Calculations on the Rh(111)/ThO$_{2}$(110) interface with r2SCAN+rVV10 with HSE06 band edges yield an electron Schottky barrier of 3.57 eV.